KCu2TaS4 (space group Ama2) / r²SCAN+rVV10 / net magnetic moment: 0.00 μB per formula unit
Y2WMoO6 (space group P2_1/c) / r²SCAN+U / net magnetic moment: 0.00 μB per formula unit
AgZnAuSiS4 (space group I-4) / r²SCAN+rVV10 / net magnetic moment: 0.00 μB per formula unit
KUNbO6 (space group Pbcm) / r2SCAN / net magnetic moment: 0.00 μB per formula unit
barium thioaluminate (BaAl2S4) (space group I-4) / PBE / net magnetic moment: 0.00 μB per formula unit
BaCo4InO7 (space group F-43m) / r2SCAN (remark: other calculations of this phase find no net moment) / net magnetic moment: 13.0 μB per formula unit
CoMn2S3 (space group I-42d) / r²SCAN+U+rVV10 / net magnetic moment: 2.00 μB per formula unit
BaRhTeO6 (space group P312) / TPSS (remark: other calculations of this phase find no net moment) / net magnetic moment: 1.00 μB per formula unit